At the r2SCAN meta-GGA level, EuAuAl6 (P4/mmm, #123) shows a net magnetic moment of 0.0 μB/atom.

According to r²SCAN+U, Sr2CrWO6 (P21/c, #14) has an electrons per atom (filled shells, Cr 3d) of 4.1, a band centre from the valence band top (filled shells, Cr 3d) of -3.71 eV, an electrons per atom (filled shells, W 5d) of 3.3, a band centre from the valence band top (filled shells, W 5d) of -5.69 eV, an electrons per atom (filled shells, O 2p) of 5.1 and a band centre from the valence band top (filled shells, O 2p) of -4.67 eV.

According to HSE06 + SOC, p-type carriers in pyrochlore lanthanum zirconate has a Seebeck coefficient at 600 K (doping 1e+18 per cm³) of 784 μV/K, a Seebeck coefficient at 600 K (doping 1e+19 per cm³) of 586 μV/K, a Seebeck coefficient at 600 K (doping 1e+20 per cm³) of 388 μV/K and a Seebeck coefficient at 600 K (doping 1e+21 per cm³) of 191 μV/K.

At the HSE06 + SOC level, p-type carriers in Pd3Ga7 (Im-3m, #229) shows a Seebeck coefficient at 600 K (doping 1e+18 per cm³) of 2 μV/K, a Seebeck coefficient at 600 K (doping 1e+19 per cm³) of 2 μV/K, a Seebeck coefficient at 600 K (doping 1e+20 per cm³) of 2 μV/K and a Seebeck coefficient at 600 K (doping 1e+21 per cm³) of 1 μV/K.